Computed values

Task: estimate the GGA-PBEsol result for hexagonal hafnium bismuth phosphide Hf6Bi2P [P-62m] (in the unit cell of Ti6Bi2P).
Answer: near-Fermi-level density of states (DOS, window half-width ≈ 0.2 eV) 0.739 states/eV per atom

Q: What does rev-vdW-DF2 give for tetragonal niobium telluride Nb3Te2 [I4/mmm] (+0.75% strain applied along the [110] axis)?
A: The near-Fermi-level density of states (DOS, window half-width ≈ 0.2 eV) is 0.509 states/eV per atom, the E_strained − E_unstrained is 0.695 meV per atom and the longitudinal stress in uniaxial tension (+) or compression (−) is 1.432 GPa.

Q: What does AM05 give for trigonal yttrium titanium gold germanide YTiAu2Ge2 [P3m1] (in the unit cell of YScAu2Ge2)?
A: The near-Fermi-level density of states (DOS, window half-width ≈ 0.2 eV) is 0.677 states/eV per atom and the highest spin magnetic moment among all atomic sites is 0.000 μB.

Task: estimate the GGA-PBEsol result for trigonal lanthanum aluminum lead germanide La2Al2Pb3Ge [P3m1] (+1.6% strain applied along the [11-20] axis).
Answer: near-Fermi-level density of states (DOS, window half-width ≈ 0.2 eV) 0.549 states/eV per atom, E_strained − E_unstrained 0.762 meV per atom and longitudinal stress in uniaxial tension (+) or compression (−) 0.663 GPa

Q: What does r²SCAN give for PdCu2Te6 [P-31m] (+1.5% biaxial strain in the (0001) plane)?
A: The near-Fermi-level density of states (DOS, window half-width ≈ 0.2 eV) is 0.503 states/eV per atom, the E_strained − E_unstrained is 3.431 meV per atom and the average in-plane normal stress (+ tensile, − compressive) is 1.621 GPa.

Task: estimate the MN12-SX result for tetragonal Zr2FeHg intermetallic [P4/mmm].
Answer: near-Fermi-level density of states (DOS, window half-width ≈ 0.2 eV) 0.362 states/eV per atom, electron spin polarization in an energy window around EF 16.21 % and highest spin magnetic moment among all atomic sites 2.413 μB

Task: estimate the GGA-PBEsol result for hexagonal iridium boride Ir2B [P6_3/mmc].
Answer: near-Fermi-level density of states (DOS, window half-width ≈ 0.2 eV) 0.644 states/eV per atom, Drude ħω_p (rms average over x, y and z) 7.563 eV, ωp (basal plane) 8.146 eV, c-axis Drude plasma frequency 6.236 eV, directionally averaged resistivity–mean free path product 5.966 10⁻¹⁶ Ω m² and basal-plane ρλ 5.283 10⁻¹⁶ Ω m²

Task: estimate the r2SCAN-L result for tetragonal NiAgIr6 intermetallic [P4/mmm].
Answer: near-Fermi-level density of states (DOS, window half-width ≈ 0.2 eV) 1.244 states/eV per atom, electron spin polarization in an energy window around EF -23.17 % and highest spin magnetic moment among all atomic sites 0.905 μB

Q: What does HSE06 give for trigonal Ga2AlPSb2 [P3m1] (+1% biaxial strain parallel to (10-10))?
A: The near-Fermi-level density of states (DOS, window half-width ≈ 0.2 eV) is 0.015 states/eV per atom, the E_strained − E_unstrained is 2.109 meV per atom and the average in-plane normal stress (+ tensile, − compressive) is 1.270 GPa.

Q: What does r2SCAN+SOC give for the (010) surface plane of orthorhombic niobium platinum germanide NbPtGe [Pnma] (9.8 Å thick)?
A: The near-Fermi-level density of states (DOS, window half-width ≈ 0.2 eV) is 0.643 states/eV per atom.

Q: What does LDA+SOC give for orthorhombic TaMoCN [Imm2]?
A: The near-Fermi-level density of states (DOS, window half-width ≈ 0.2 eV) is 0.083 states/eV per atom.

Q: What does LDA give for tetragonal VGeSb [I4mm]?
A: The near-Fermi-level density of states (DOS, window half-width ≈ 0.2 eV) is 0.582 states/eV per atom and the average electron speed at the Fermi level is 3.588 10⁵ m/s.

Task: estimate the r²SCAN result for orthorhombic Ti4CoGa3 intermetallic [Pmm2] (in the unit cell of Zr4CoGa3).
Answer: near-Fermi-level density of states (DOS, window half-width ≈ 0.2 eV) 0.962 states/eV per atom

Q: What does SCAN+rVV10 give for CrB-type NbB [Cmcm] ([001]–[010] shear strain: +1.5%)?
A: The near-Fermi-level density of states (DOS, window half-width ≈ 0.2 eV) is 0.223 states/eV per atom, the average electron speed at the Fermi level is 6.228 10⁵ m/s, the E_strained − E_unstrained is 1.561 meV per atom and the τ_shear is 2.916 GPa.

Q: What does rVV10 give for trigonal Pt3SeS3Te2 [P3m1]?
A: The near-Fermi-level density of states (DOS, window half-width ≈ 0.2 eV) is 0.402 states/eV per atom.

Task: estimate the MS2 result for hexagonal vanadium zinc aluminum carbide V4ZnAlC2 [P-6m2] (in the unit cell of V4AuAlC2).
Answer: near-Fermi-level density of states (DOS, window half-width ≈ 0.2 eV) 0.603 states/eV per atom